- Cu2ZnY2Se5 [Cm]: DFT (PBEsol) effective mass of electrons 0.28 m0
- Ba2Sr2Ga2TiTeO12 [R-3m]: r2SCAN meta-GGA E_f -2.61 eV per atom
- BaTeS3 [Pnma], P on S's site, site 8d at 0.12 0.51 0.84: r2SCAN+rVV10 with HSE06 band edges E_ZPL (electron capture, initial charge 0) 1.26 eV, Franck-Condon shift dFC for capture of an electron by a center of charge 0 0.46 eV, mean energy of the phonons coupled to electron capture by a center of charge 0 24 meV, lower limit on the Huang–Rhys factor for electron capture by a center of charge 0 18.9, classical barrier for electron capture by multiphonon emission at a center of charge 0 0.36 eV, Eem (radiative e⁻ capture, initial charge 0) 0.81 eV
- Na3AcSc2Te6 [C2/m]: r2SCAN+rVV10 energy above the hull (EAH) 29 meV per atom, E_coh 4.02 eV per atom, ρ 5.12 g/cm³, E_form (SOC) -1.453 eV per atom
- BaLaNi2P2 [P-3m1]: r2SCAN meta-GGA 5d-projected local density of states at the Fermi level per eV per barium atom 0.18, 5d-projected local density of states at the Fermi level per eV per lanthanum atom 0.27, 4f-projected local density of states at the Fermi level per eV per lanthanum atom 0.047, 3d-projected local density of states at the Fermi level per eV per nickel atom 0.45, 3p-projected local density of states at the Fermi level per eV per phosphorus atom 0.26
- Cu2CdGeSSe3 [Cm], P = 3 GPa: DFT (PBEsol) lowest optical phonon frequency at Γ (imaginary shown as negative) 39.46 cm^-1
- La5Pd2Sn [I4/mcm]: r2SCAN meta-GGA net spin moment 0.10 μB per atom
- Pd5SbP [P4/mmm]: r2SCAN meta-GGA Pd 4d electron count per atom (filled states) 9.3, occupied Pd 4d band centre relative to EF -3.46 eV, Sb 5s electron count per atom (filled states) 1.6, occupied Sb 5s band centre relative to EF -10.13 eV, Sb 5p electron count per atom (filled states) 3.3, occupied Sb 5p band centre relative to EF -4.54 eV
- Ba8Bi5Se [I-4]: HSE12s DOS near EF (about ±0.4 eV) 0.613 states/eV per atom
- Mg2AlNbO6 [R3]: r2SCAN meta-GGA computed E_gap 4.31 eV
- NiPt4Al [Cmmm]: r2SCAN meta-GGA abs(m_spin) on Ni (SOC) 0.86 Bohr magnetons, net spin moment with SOC 1.20 μB per formula unit
- ZnTa2N4 [Fd-3m]: HSE06+SOC thermoelectric power of the undoped crystal at 600 K with density-of-states scattering -820 μV K⁻¹, thermoelectric power of the undoped crystal at 900 K with density-of-states scattering -598 μV K⁻¹
- TlBiO2 [Pbcm]: r2SCAN meta-GGA E_f -1.07 eV per atom
- MgCd2ZnSe4 [I-42m], temperature: 600, bands: hse06, carriers: electrons, doping: 19: AMSET without the carriers' screening of phonons (r2SCAN's bands fitted to HSE06's, with spin-orbit coupling) AMSET-predicted Seebeck coefficient α at 600 K for 10¹⁹ cm⁻³ electron doping -165 μV K⁻¹, AMSET power factor at 600 K and optimal electron doping 3.7 μW/(cm K²), (S²σ)_max along the best-performing axis (n-type, T = 600 K, AMSET) 3.7 μW/(cm K²), n-type power factor anisotropy at 600 K (AMSET, best-axis peak over worst-axis value at the same doping) 1.1, zT_max (n-type, 600 K, assumed κ_lat) 0.19
- Cd2InPN4 [Pmn21]: SOGGA11-X computed lowest direct band-gap energy E_dir 3.359 eV
- Dy5Tl3(10-10) surface [P6_3/mcm], Dy-terminated, with Dy and Tl beneath and, on the other side, DyTl-terminated, with Dy beneath: r2SCAN meta-GGA mean E_surf 1.09 J/m2, mean surface stress (fxx + fyy)/2 (tension positive) 0.5 N/m
- Cu2ZnSiS4 [Pmn21], at 600 K: r2SCAN meta-GGA percentage ratio of third-order to harmonic forces under classical thermal sampling 28, percentage of the inverse lifetime of heat-carrying phonons due to four-phonon collisions 22, 100 × κC/(κP + κC) 7
- KTlTcBr6 [P-31c]: r2SCAN+rVV10 computed minimum direct band gap 1.59 eV, computed band gap with SOC 1.51 eV
- PbFe3(CO3)4 [C2]: r2SCAN+U Pb 6s electron count per atom (filled states) 1.9, normalized first moment of the occupied Pb 6s projected density of states about the VBM -6.28 eV, Pb 6p electron count per atom (filled states) 0.8, normalized first moment of the occupied Pb 6p projected density of states about the VBM -5.60 eV, Fe 3d electron count per atom (filled states) 6.2, normalized first moment of the occupied Fe 3d projected density of states about the VBM -3.35 eV
- Sc8Ga2Sn [C2/m]: r2SCAN meta-GGA logarithmic volume derivative of the magnetic moment 1.68, bulk modulus under hydrostatic loading 68.6 GPa
- MnPd5 [P-62m], +2.25% [1-100]/[11-20] shear strain: r2SCAN meta-GGA (remark: not the ground state) DOS near EF (about ±0.2 eV) 0.873 states/eV per atom, electron spin polarization in an energy window around EF -36.01 %, largest on-site spin moment 4.241 Bohr magnetons
- MoZn12 [Im-3]: r2SCAN meta-GGA E_f 0.10 eV per atom
- Sc3Ni8Bi [P3m1]: r2SCAN meta-GGA Bi 6p electron count per atom (filled states) 3.7, occupied Bi 6p band centre relative to EF -4.50 eV
- Sc2PtP [Amm2]: r2SCAN meta-GGA ωp 3.45 eV, RMS Fermi velocity 4.84 ×10⁵ m/s, electrical resistivity times electron MFP 21.1 ×10⁻¹⁶ Ω m², minimum plasma frequency 2.55 eV, plasma frequency along the direction where it is highest 4.68 eV, resistivity × MFP along the best axis 13.0 ×10⁻¹⁶ Ω m²